First-principles data

Calculations on glassy Ta-Zr-Nb-O (cation ratio Ta:Zr:Nb = 72:23:5) with r2SCAN+rVV10 (remark: a learned potential made the glass) yield a vibrational entropy at 300 K of 2.41 k_B per atom and a phonon zero-point energy of 71.3 meV per atom.
With DFT (r2SCAN), we obtain for Y$_{3}$Sc$_{2}$Mg$_{3}$ (Immm) an E_above_hull of 36 meV per atom, a cohesive energy of 3.24 eV per atom, a density of states at the Fermi level of 1.13 per eV per atom, a γ$_{bare}$ of 21.36 mJ/(mol K²) and a theoretical density of 3.29 g/cc.
Calculations on hcp iron (Fe) (P6$_{3}$/mmc) with PBEsol+DMFT yield a Sommerfeld coefficient γ of 4.218 mJ/(mol K²). Experiment gives Fe (bcc, Im-3m) a Sommerfeld coefficient of 5 mJ/(mol K²).
With r2SCAN+rVV10, we obtain for Ag$_{2}$MgAlTe$_{4}$ (I$\bar{4}$) an E_above_hull of 80 meV per atom, a cohesive energy of 3.14 eV per atom, a density of states at the Fermi level of 0.86 per eV per atom, a γ$_{bare}$ of 16.32 mJ/(mol K²), a theoretical density of 5.17 g/cc and a DFT+SOC formation energy of -0.397 eV per atom.
Calculations on Hf3V8Sn (P3m1) with DFT (r2SCAN) yield an E_above_hull of 89 meV per atom, a cohesive energy of 5.00 eV per atom, a density of states at the Fermi level of 1.02 per eV per atom, a γ$_{bare}$ of 28.7 mJ/(mol K²), a theoretical density of 8.93 g/cc and a DFT+SOC formation energy of -0.022 eV per atom.
Calculations on Zr$_{2}$Cr$_{3}$Ir (R$\bar{3}$m) (on the lattice of Zr2V3Ir) with PBEsol+DMFT yield a Sommerfeld coefficient γ of 28.866 mJ/(mol K²).
With r2SCAN, harmonic, we obtain for SrTi$_{5}$O$_{11}$ (Pnma) a S$_{vib}$(298 K, r2SCAN) of 298 J/(mol K), an ω$_{max}$(Γ) (r2SCAN, no LO-TO splitting) of 912 1/cm, a largest imaginary phonon frequency (r2SCAN, given as negative, 0 if none) of 0 1/cm, a minimum optical phonon frequency at q = 0 (r2SCAN, imaginary given as negative) of 72 1/cm, a first moment of the normalized r2SCAN phonon density of states of 380 1/cm and a DFT-r2SCAN zero point energy of 70.6 meV per atom.
With PBEsol+DMFT, we obtain for a (001)-oriented Ti$_{2}$Ta$_{2}$C$_{3}$ surface (C2/m) (5.2 Å film) a Sommerfeld coefficient γ of 18.529 mJ/(mol K²).